According to DFT (r2SCAN), NiCu4Zn3 in Immm has a nickel 3d density of states at the Fermi energy per eV per nickel atom of 0.40, a copper 3d density of states at the Fermi energy per eV per copper atom of 0.065 and a zinc 3d density of states at the Fermi energy per eV per zinc atom of 0.007.
At the DFT (r2SCAN) level, Hf2CuAs3 in P-4m2 shows a hafnium 5d density of states at the Fermi energy per eV per hafnium atom of 0.43, a copper 3d density of states at the Fermi energy per eV per copper atom of 0.14, an arsenic 4s density of states at the Fermi energy per eV per arsenic atom of 0.007 and an arsenic 4p density of states at the Fermi energy per eV per arsenic atom of 0.22.
According to DFT (r2SCAN), Y2RuIrAl in Imm2 has an yttrium 4d density of states at the Fermi energy per eV per yttrium atom of 0.40, a ruthenium 4d density of states at the Fermi energy per eV per ruthenium atom of 0.56, an iridium 5d density of states at the Fermi energy per eV per iridium atom of 0.29 and an aluminum 3p density of states at the Fermi energy per eV per aluminum atom of 0.32.
At the r²SCAN+rVV10 level, TiTaSe4 in C2/m shows a titanium 3d density of states at the Fermi energy per eV per titanium atom of 0.87, a tantalum 5d density of states at the Fermi energy per eV per tantalum atom of 0.82 and a selenium 4p density of states at the Fermi energy per eV per selenium atom of 0.12.
At the DFT (r2SCAN) level, HfNbN in P4/nmm shows a hafnium 5d density of states at the Fermi energy per eV per hafnium atom of 0.42, a niobium 4d density of states at the Fermi energy per eV per niobium atom of 0.81 and a nitrogen 2p density of states at the Fermi energy per eV per nitrogen atom of 0.13.
According to DFT (r2SCAN), V4Mo3Fe in P4/mmm has a vanadium 3d density of states at the Fermi energy per eV per vanadium atom of 0.54, a molybdenum 4d density of states at the Fermi energy per eV per molybdenum atom of 0.42 and an iron 3d density of states at the Fermi energy per eV per iron atom of 0.36.
At the DFT (r2SCAN) level, Sc2Hf3TiN6 in C2/m shows a scandium 3d density of states at the Fermi energy per eV per scandium atom of 0.30, a hafnium 5d density of states at the Fermi energy per eV per hafnium atom of 0.32, a titanium 3d density of states at the Fermi energy per eV per titanium atom of 1.15 and a nitrogen 2p density of states at the Fermi energy per eV per nitrogen atom of 0.073.
At the DFT (r2SCAN) level, La2CoPd in Amm2 shows a lanthanum 5d density of states at the Fermi energy per eV per lanthanum atom of 0.55, a lanthanum 4f density of states at the Fermi energy per eV per lanthanum atom of 0.045, a palladium 4d density of states at the Fermi energy per eV per palladium atom of 0.074 and a cobalt 3d density of states at the Fermi energy per eV per cobalt atom of 0.25.
At the DFT (r2SCAN) level, CuAuSn in I4/mmm shows a copper 3d density of states at the Fermi energy per eV per copper atom of 0.081, a gold 5d density of states at the Fermi energy per eV per gold atom of 0.084, a tin 5s density of states at the Fermi energy per eV per tin atom of 0.082 and a tin 5p density of states at the Fermi energy per eV per tin atom of 0.42.
At the DFT (r2SCAN) level, Y2Ir3Si in R-3m shows an yttrium 4d density of states at the Fermi energy per eV per yttrium atom of 0.46, an iridium 5d density of states at the Fermi energy per eV per iridium atom of 0.51 and a silicon 3p density of states at the Fermi energy per eV per silicon atom of 0.34.
According to DFT (r2SCAN), Ti2FePt9 in P4/mmm has a titanium 3d density of states at the Fermi energy per eV per titanium atom of 0.17, an iron 3d density of states at the Fermi energy per eV per iron atom of 0.44 and a platinum 5d density of states at the Fermi energy per eV per platinum atom of 0.41.
At the DFT (r2SCAN) level, Nowotny chimney-ladder Rh17Ge22 shows a rhodium 4d density of states at the Fermi energy per eV per rhodium atom of 0.51, a germanium 4s density of states at the Fermi energy per eV per germanium atom of 0.093 and a germanium 4p density of states at the Fermi energy per eV per germanium atom of 0.18.
According to DFT (r2SCAN), MoIr2Ge3 in Pmc2_1 has a molybdenum 4d density of states at the Fermi energy per eV per molybdenum atom of 1.61, an iridium 5d density of states at the Fermi energy per eV per iridium atom of 0.98, a germanium 4s density of states at the Fermi energy per eV per germanium atom of 0.027 and a germanium 4p density of states at the Fermi energy per eV per germanium atom of 0.24.
According to DFT (r2SCAN), CuGa2Al in P2_1/m has a copper 3d density of states at the Fermi energy per eV per copper atom of 0.087, a gallium 4s density of states at the Fermi energy per eV per gallium atom of 0.075, a gallium 4p density of states at the Fermi energy per eV per gallium atom of 0.22 and an aluminum 3p density of states at the Fermi energy per eV per aluminum atom of 0.20.
At the DFT (r2SCAN) level, La2Mg3Zn2 in C2/m shows a lanthanum 5d density of states at the Fermi energy per eV per lanthanum atom of 1.05, a lanthanum 4f density of states at the Fermi energy per eV per lanthanum atom of 0.11 and a zinc 3d density of states at the Fermi energy per eV per zinc atom of 0.009.
According to DFT (r2SCAN), NbRh3Ga2 in P4/mmm has a niobium 4d density of states at the Fermi energy per eV per niobium atom of 0.77, a rhodium 4d density of states at the Fermi energy per eV per rhodium atom of 0.29, a gallium 4s density of states at the Fermi energy per eV per gallium atom of 0.011 and a gallium 4p density of states at the Fermi energy per eV per gallium atom of 0.083.
At the r²SCAN+rVV10 level, La6Ge2Sb3Te in C2/m shows a tellurium 5s density of states at the Fermi energy per eV per tellurium atom of 0.001 and a tellurium 5p density of states at the Fermi energy per eV per tellurium atom of 0.070.
At the DFT (r2SCAN) level, FeCoRhPt in I-4m2 shows an iron 3d density of states at the Fermi energy per eV per iron atom of 0.47, a cobalt 3d density of states at the Fermi energy per eV per cobalt atom of 0.81, a rhodium 4d density of states at the Fermi energy per eV per rhodium atom of 0.43 and a platinum 5d density of states at the Fermi energy per eV per platinum atom of 0.24.
At the DFT (r2SCAN) level, ZrNiSi2 in Immm shows a zirconium 4d density of states at the Fermi energy per eV per zirconium atom of 0.58, a nickel 3d density of states at the Fermi energy per eV per nickel atom of 0.23 and a silicon 3p density of states at the Fermi energy per eV per silicon atom of 0.11.
According to DFT (r2SCAN), Zr3Fe3GaGe2 in P-62m has a zirconium 4d density of states at the Fermi energy per eV per zirconium atom of 0.70, an iron 3d density of states at the Fermi energy per eV per iron atom of 1.11, a gallium 4s density of states at the Fermi energy per eV per gallium atom of 0.013, a gallium 4p density of states at the Fermi energy per eV per gallium atom of 0.24, a germanium 4s density of states at the Fermi energy per eV per germanium atom of 0.005 and a germanium 4p density of states at the Fermi energy per eV per germanium atom of 0.13.
At the DFT (r2SCAN) level, Zr3Ir2 in P-3m1 shows a zirconium 4d density of states at the Fermi energy per eV per zirconium atom of 0.66 and an iridium 5d density of states at the Fermi energy per eV per iridium atom of 0.22.
At the DFT (r2SCAN) level, La10Sn3As3 in P-62m shows a lanthanum 5d density of states at the Fermi energy per eV per lanthanum atom of 0.97, a lanthanum 4f density of states at the Fermi energy per eV per lanthanum atom of 0.086, a tin 5s density of states at the Fermi energy per eV per tin atom of 0.013, a tin 5p density of states at the Fermi energy per eV per tin atom of 0.22, an arsenic 4s density of states at the Fermi energy per eV per arsenic atom of 0.008 and an arsenic 4p density of states at the Fermi energy per eV per arsenic atom of 0.062.
According to DFT (r2SCAN), RhPtSn2 in Pmc2_1 has a rhodium 4d density of states at the Fermi energy per eV per rhodium atom of 0.22, a platinum 5d density of states at the Fermi energy per eV per platinum atom of 0.13, a tin 5s density of states at the Fermi energy per eV per tin atom of 0.043 and a tin 5p density of states at the Fermi energy per eV per tin atom of 0.22.
According to DFT (r2SCAN), BaPt2Sb2 in P2_1/m has a barium 5d density of states at the Fermi energy per eV per barium atom of 0.46, a platinum 5d density of states at the Fermi energy per eV per platinum atom of 0.40, an antimony 5s density of states at the Fermi energy per eV per antimony atom of 0.066 and an antimony 5p density of states at the Fermi energy per eV per antimony atom of 0.52.
At the DFT (r2SCAN) level, SrRhSn3 in I4mm shows a strontium 4d density of states at the Fermi energy per eV per strontium atom of 0.24, a rhodium 4d density of states at the Fermi energy per eV per rhodium atom of 0.38, a tin 5s density of states at the Fermi energy per eV per tin atom of 0.057 and a tin 5p density of states at the Fermi energy per eV per tin atom of 0.29.
According to DFT (r2SCAN), Mg7Ag in I4/mmm has a silver 4d density of states at the Fermi energy per eV per silver atom of 0.037.
According to DFT (r2SCAN), ScZnInSn in Pmmm has a scandium 3d density of states at the Fermi energy per eV per scandium atom of 0.72, a zinc 3d density of states at the Fermi energy per eV per zinc atom of 0.009, an indium 5s density of states at the Fermi energy per eV per indium atom of 0.094, an indium 5p density of states at the Fermi energy per eV per indium atom of 0.32, a tin 5s density of states at the Fermi energy per eV per tin atom of 0.095 and a tin 5p density of states at the Fermi energy per eV per tin atom of 0.26.
According to DFT (r2SCAN), MnFe6Co in R-3m has a manganese 3d density of states at the Fermi energy per eV per manganese atom of 0.51, an iron 3d density of states at the Fermi energy per eV per iron atom of 0.37 and a cobalt 3d density of states at the Fermi energy per eV per cobalt atom of 0.14.
According to DFT (r2SCAN), ThPd6Pb in P4/mmm has a thorium 6d density of states at the Fermi energy per eV per thorium atom of 0.15, a thorium 5f density of states at the Fermi energy per eV per thorium atom of 0.055, a palladium 4d density of states at the Fermi energy per eV per palladium atom of 0.088, a lead 6s density of states at the Fermi energy per eV per lead atom of 0.036 and a lead 6p density of states at the Fermi energy per eV per lead atom of 0.42.
At the DFT (r2SCAN) level, Fe2PdAu in P4/mmm shows an iron 3d density of states at the Fermi energy per eV per iron atom of 0.74, a palladium 4d density of states at the Fermi energy per eV per palladium atom of 0.24 and a gold 5d density of states at the Fermi energy per eV per gold atom of 0.12.
At the DFT (r2SCAN) level, BaPdAl in Pbcm shows a barium 5d density of states at the Fermi energy per eV per barium atom of 0.61, a palladium 4d density of states at the Fermi energy per eV per palladium atom of 0.12 and an aluminum 3p density of states at the Fermi energy per eV per aluminum atom of 0.38.
According to DFT (r2SCAN), Mg4Pd3In8 in P-4m2 has a palladium 4d density of states at the Fermi energy per eV per palladium atom of 0.19, an indium 5s density of states at the Fermi energy per eV per indium atom of 0.13 and an indium 5p density of states at the Fermi energy per eV per indium atom of 0.36.